Task: estimate the r2SCAN+rVV10 result for CdO (100) [Fm-3m] grown on ZnSe (110) [F-43m].
Answer: separation work 0.59 J/m^2, shortest distance across the interface 2.01 angstrom and interface dipole -1.60 eV

Q: What does r2SCAN+rVV10 give for C16H20N2O2 (space group P21, monoclinic)?
A: The formation energy is -0.16 eV atom⁻¹.

Task: estimate the PBE+D3 result for CsBa2SnS4Cl (space group P21/c).
Answer: length of lattice vector a 9.983 angstrom, lattice constant b 8.839 angstrom, unit-cell edge length c 12.503 angstrom and unit cell parameter beta 90.96 °

Q: What does BEEF-vdW give for PdV2 (space group Cmcm, orthorhombic)?
A: The D(E) averaged from about 0.4 eV below to about 0.4 eV above E_F is 1.158 states/eV per atom and the energy relative to the Fmmm ordering is 41.42 meV atom⁻¹.

Task: estimate the HSE06 + SOC result for positive charge carriers (holes) in LaMoN3 (space group R3c, rhombohedral).
Answer: Seebeck coefficient (1e+18 cm⁻³ doping, 300 K) 616 uV/K, Seebeck coefficient (1e+19 cm⁻³ doping, 300 K) 418 uV/K, Seebeck coefficient (1e+20 cm⁻³ doping, 300 K) 226 uV/K and Seebeck coefficient (1e+21 cm⁻³ doping, 300 K) 81 uV/K

Task: estimate the r2SCAN+D3(BJ) result for Pt2Se3Te3Ti (space group P3m1, trigonal) (lattice fixed to that of HfPt2Se3Te3).
Answer: C33 21.13 GPa, C44 17.54 GPa and ν_H 0.211

Task: estimate the r2SCAN result for PdRuSb2Ti2 (space group I-42d, tetragonal).
Answer: largest electro-optic tensor element r_ij 1.71 pm/V, (n³r)_max 144 pm/V and maximum n³r/ε with ε along the applied field 4.87 pm/V

Task: estimate the r2SCAN with HSE06 band edges result for La on Sr's site in SrLu2O4 (space group Pnma) (in the growth that favours it most) (remark: further charges may be stable).
Answer: ΔH_f (E_F = E_VBM + E_g/2) -1.38 eV

Q: What does r2SCAN+U+rVV10 give for Cl6CrCsV (space group P312, trigonal)?
A: The hole effective mass in the ab plane is 40 m0.

Q: What does r2SCAN+rVV10 give for Bi5Pt3Te (space group P2/m, monoclinic)?
A: The density of states at the Fermi level with spin-orbit coupling is 0.39 per eV per atom.

Task: estimate the r2SCAN+rVV10 result for CrITe (space group P3m1, trigonal).
Answer: Cr magnetic moment 3.20 Bohr magnetons, Te magnetic moment -0.23 Bohr magnetons and I magnetic moment -0.05 Bohr magnetons

Task: estimate the r2SCAN result for a Mg-for-Ti substitution neighboring H in an interstitial position in anatase (O2Ti) (remark: the host may rearrange around Mg_Ti–H_i(+2); the host may rearrange around Mg_Ti–H_i(+1)).
Answer: (2+/1+) thermodynamic transition level above the valence band edge -0.03 eV

Task: estimate the r2SCAN result for VB3 (space group C2/m).
Answer: TCR at 300 K 0.57 % per K, 77 K resistivity 0.36 μΩ·cm, 300 K resistivity of a 8 nm line along the most conductive of the three axes 32 μΩ·cm, 300 K current-weighted mean free path of conduction electrons 18 nm, Drude relaxation time at 300 K 36 fs and electron thermal conductivity k_e at 300 K (WF law) 51 W m⁻¹ K⁻¹

Task: estimate the rVV10 result for Te2Ti (space group R-3m, rhombohedral).
Answer: D(E) averaged from about 0.2 eV below to about 0.2 eV above E_F 0.521 states/eV per atom and average band velocity magnitude at E_F 3.742 10⁵ m/s

Q: What does r2SCAN+rVV10 give for melt-quenched amorphous Ta2O5-TiO2 (molar ratio 46:54) (remark: a learned potential made the glass)?
A: The ρ is 6.440 g/cc, the Young's modulus is 95.328 GPa, the avg. CN of cations is 5.539, the average distance between bonded atoms is 1.939 angstrom and the energy of formation is -3.109 eV atom⁻¹.

Task: estimate the r2SCAN result for a (010) slab of GaSr3Zn2 (space group C2/c, monoclinic).
Answer: specific surface energy 0.38 J/m^2